{"compound": "Ga5NAs4", "space_group": "Imm2", "method": "GFN1-xTB (tight binding)", "volume of the unit cell (20 atoms) [Å³]": 426.5, "volume per atom [Å³]": 21.32}
{"compound": "beta-tin Si", "space_group": "I41/amd", "method": "SCC-DFTB (tight binding)", "volume of the unit cell (4 atoms) [Å³]": 66.42}
{"compound": "RbAlP", "space_group": "C2/m, No. 12", "method": "DFT-PBEsol", "volume of the unit cell (Z = 4) [Å³]": 302.4}
{"compound": "Ca₂Au₄GaGe₃", "space_group": "P-4m2, No. 115", "method": "DFT-PBEsol", "volume of the unit cell (10 atoms) [Å³]": 201.5}